DFT results

Calculations on Au1 La1 Ni1 Si2 in I-4m2, No. 119 with r²SCAN yield a η of the EFG at La of 0.00, an electric field gradient Vzz at Ni of 0.22 ×10²¹ V/m² and a η of the EFG at Ni of 0.00. With r²SCAN, we obtain for Nb4 Pt1 Ta4 in I4/mmm, No. 139 a η of the EFG at Ta of 0.10, an electric field gradient Vzz at Nb of 5.17 ×10²¹ V/m² and a η of the EFG at Nb of 0.11. With r²SCAN, we obtain for thiospinel Ni2CoS4 a η of the EFG at S of 0.00, an absolute value of the nuclear quadrupole coupling constant of sulfur of 0.926 MHz and a S NQR frequency ν_NQR (highest line) of 0.463 MHz. With r²SCAN, we obtain for Mo1 Pt4 V1 in P4/mmm, No. 123 a η of the EFG at V of 0.00. Calculations on LiNiCo2F8 in Cmmm with r²SCAN+U yield a η of the EFG at Co of 0.48, an absolute value of the nuclear quadrupole coupling constant of cobalt of 117 MHz and a Co NQR frequency ν_NQR (highest line) of 24.4 MHz. Calculations on Cs13 Rb1 in R-3, No. 148 with r²SCAN yield a η of the EFG at Rb of 0.00. Calculations on Al3 Ir1 Zr2 in R-3m, No. 166 with r²SCAN yield a η of the EFG at Zr of 0.00, an absolute value of the nuclear quadrupole coupling constant of zirconium of 2.12 MHz, an electric field gradient Vzz at Al of -1.64 ×10²¹ V/m² and a η of the EFG at Al of 0.20. Calculations on Br12 Cr3 Cs4 Na1 in Im-3m, No. 229 with r²SCAN+U+rVV10 yield a η of the EFG at Cr of 0.00, an absolute value of the nuclear quadrupole coupling constant of chromium of 7.92 MHz and a Cr NQR frequency ν_NQR (highest line) of 3.96 MHz.